Simulation summary

## silicon monotelluride [No. 36], free holes
r2SCAN + spin-orbit coupling results
remark: The undoped crystal's own electrons and holes change the coefficient by 10 μV/K or more up to 10¹⁸ per cm³ at 600 K and up to 10¹⁹ at 900 K, and the second set's often at heavier doping and lower temperature too. Those values, of which some even have their sign reversed, hang on the gap, and on giving electrons and holes the same relaxation time. r2SCAN usually makes a gap too narrow. HSE06 gives these bands a gap of 0.91 eV
Seebeck coefficient at 600 K (doping 1e+18 per cm³): 530 μV/K
Seebeck coefficient at 600 K (doping 1e+19 per cm³): 483 μV/K
Seebeck coefficient at 600 K (doping 1e+20 per cm³): 292 μV/K
Seebeck coefficient at 600 K (doping 1e+21 per cm³): 119 μV/K

## cobalt-niobium metallic glass (86 at.% Co and 14 at.% Nb)
DFT (r2SCAN) results
remark: a learned potential made the glass; some cells are partly ordered
harmonic heat capacity (100 K): 0.223 J/(g K)
harmonic heat capacity (150 K): 0.296 J/(g K)
harmonic heat capacity (200 K): 0.332 J/(g K)
harmonic heat capacity (250 K): 0.351 J/(g K)
harmonic heat capacity (300 K): 0.363 J/(g K)
harmonic heat capacity (400 K): 0.375 J/(g K)